Computed values

Task: estimate the LDA result for Sr3MgFe2O6 (space group P4/mmm) (remark: another spin order may be lower).
Answer: magnetic moment 5.39 μB per formula unit

Task: estimate the r2SCAN+rVV10 result for PrZnSb2 (space group P4/nmm) (remark: 4f moments left out).
Answer: magnetic moment 0.00 μB per formula unit